Formula & Symmetry & Case & Theory & Remark & Result \\
\hline
Ca₂AgGa₂ & #127 & - & r²SCAN & - & ratio of absorption cross-section to particle volume for a small sphere suspended in water at wavelengths of 400 to 700 nm 32 μm²/μm³; ratio of absorption cross-section to particle volume for a small sphere suspended in water at wavelengths of 700 to 1350 nm 4.4 μm²/μm³ \\
Al₂₂.₆Si₁₆.₃O₅₀.₁N₁₁ glass & - & - & r²SCAN+rVV10 & a learned potential made the glass; this method failed its lab check; its conductivities tend to be low & 600 K thermal conductivity by the Allen-Feldman (AF) method 1.41 W/mK \\
Cu4O3 & I41/amd & As substituting for O (site 1 of 2), 1 in 12 & r²SCAN & - & average DOS within approximately ±0.4 eV of the Fermi level 0.236 states/eV per atom; spin polarization ratio near the Fermi energy -31.13 %; net spin magnetic moment per cell 3.008 Bohr magnetons; largest single-site spin moment (m_max) 0.549 Bohr magnetons \\
(010) CaGe surface & #63 & outermost layer Ca, subsurface Ge & r²SCAN & - & mean in-plane tensile surface stress 0.7 N/m \\
Ru(Se₂O₅)(SeO₄) & #9 & - & HSE & - & theoretical minimum direct band gap 2.19 eV \\
TlPu₂Cl₆ & #162 & - & r²SCAN+rVV10 & - & m(Pu) 5.10 Bohr magnetons \\
Ag₄ICl₈ & #12 & - & r²SCAN+rVV10 & - & Ag–Cl nearest-neighbor distance 2.43 Å; I–Cl nearest-neighbor distance 2.56 Å \\
Ga₂C₄H₁₂Te₂IBr & #1 & - & r²SCAN & - & volumetric mass density 3.07 g cm⁻³; E_hull (compound itself excluded from the hull) 22 meV per atom; cohesive energy per atom 3.55 eV atom⁻¹ \\
cubic KMnF₃ (110)/monoclinic As₂Se₃ (010) interface & - & - & r²SCAN+rVV10 with HSE06 band edges & - & Ev(KMnF₃) - Ev(As₂Se₃) -0.547 eV; Ec(KMnF₃) - Ec(As₂Se₃) 2.56 eV \\
BaNb₂O₆ & #123 & - & HSE & doubtful & harmonic mean of the directional hole effective masses 1.318 m_0 \\
FeIrGa & #189 & - & r²SCAN & - & avg. Bader vol. (Fe) 10.8 Å^3; avg. Bader vol. (Ir) 19.3 Å^3; avg. Bader vol. (Ga) 11.9 Å^3 \\
BaSeF & #12 & - & r²SCAN+rVV10 & - & VB1–VB2 splitting 0.26 eV \\
NpAl₂ & #227 & - & r²SCAN & - & ε2^inter(0.5 eV) 64; ε2^inter(0.75 eV) 58; ε2^inter(1 eV) 51; ε2^inter(1.25 eV) 46; ε2^inter(1.5 eV) 38; ε2^inter(2 eV) 23 \\
SrLaPd₆Au₄ & #71 & - & WC & - & average DOS within approximately ±0.4 eV of the Fermi level 0.465 states/eV per atom \\
Ba₂PtAs₂ & #12 & - & r²SCAN+rVV10 & - & heat of formation -1.17 eV atom⁻¹ \\
NaScSi₂O₆ pyroxene & - & - & r²SCAN & - & mean Bader charge on sodium atoms 0.89 e; mean Bader charge on scandium atoms 2.16 e; mean Bader charge on silicon atoms 3.33 e; mean Bader charge on oxygen atoms -1.62 e \\
DyFeGe2O7 & C2/m & - & r²SCAN+U & 4f levels left out & energy above the convex hull 25 meV per atom; volumetric mass density 5.81 g cm⁻³; total moment (4f moments not included) 0.00 μB per formula unit \\
Ti₃Ge & #59 & - & r²SCAN & - & bare Drude plasma energy 2.43 eV; smallest principal Drude plasma energy ħω_p 2.18 eV; lowest-energy plasmon 18.17 eV; solar absorptance of an opaque sample 43 %; fraction of daylight transmitted by a 10-nm-thick film 21 %; spectral extent of optical hyperbolicity 0.00 eV \\
Na₂TlLaBr₆ & #146 & - & r²SCAN shifted to the HSE06 gap + spin-orbit coupling & - & refractive index for 589 nm light polarised normal to the c axis 1.85; refractive index along the c axis at 589 nm 1.83 \\
Ca₄MgAg & #216 & - & r²SCAN & - & single-crystal elastic constant C11 42.9 GPa; single-crystal elastic constant C12 17.9 GPa; single-crystal elastic constant C44 10.9 GPa \\
Gd₃Au₃Bi₄ & #220 & at T = 600 K & r²SCAN+rVV10 & - & frequency ω at which the normalized cumulative κL of 100 nm grains reaches 50% 26 cm-1; frequency ω at which the normalized cumulative κL of 100 nm grains reaches 90% 73 cm-1 \\
Au9In4 & P-43m & +3% biaxial strain in the (001) plane, other dimensions held & r²SCAN+SOC & - & average DOS within approximately ±0.4 eV of the Fermi level 0.250 states/eV per atom \\
Bi₃In₃Se₈ & #166 & - & r²SCAN+rVV10 & - & bulk modulus B 52 GPa \\
SrY₂O₄ & #227 & substitutional F impurity at the O site (F_{O}) & r²SCAN with HSE06 band edges & further charges may be stable & (+1/−1) level relative to the valence band maximum 5.08 eV; (+1/−1) level's depth below the conduction band minimum 0.19 eV \\
LiYS2 & I41/amd & neutral O interstitial, 32-atom cell & HSE & - & theoretical largest gap near EF 3.067 eV; theoretical gap between the highest occupied and lowest unoccupied levels 3.067 eV \\
Tb₃HfS₆ & #58 & - & r²SCAN+rVV10, from the Fermi surface & - & direction-averaged plasma frequency 2.00 eV \\
amorphous Ti88Nb12 oxide & - & - & r²SCAN+rVV10 & a learned potential made the glass & electronic dielectric constant εel 5.56; static dielectric constant ε0 32.4 \\
(100) La₂Pd₂In surface & #127 & outermost layer In, subsurface Pd and, on the other side, outermost layer Pd, subsurface La & r²SCAN & - & averaged surface energy E_surf 1.09 J/m2; mean tensile surface stress τ (in-plane average) 0.4 N/m \\
LuMnO3 & P63cm & - & r²SCAN0 & - & bulk modulus B 188 GPa \\
Mg₂CoF₆ & #146 & - & r²SCAN+U & - & avg. Bader vol. (Mg) 4.5 Å^3; avg. Bader vol. (Co) 9.3 Å^3; avg. Bader vol. (F) 14.8 Å^3 \\
Nb₂CoSi₂ & #12 & - & r²SCAN & - & average vacancy-set energy 1.94 eV \\
Rh₄Zn₃Al & #123 & - & r²SCAN & - & Rh 4d contribution to N(EF) in states per eV per Rh atom 0.53; Zn 3d contribution to N(EF) in states per eV per Zn atom 0.020; Al 3p contribution to N(EF) in states per eV per Al atom 0.15 \\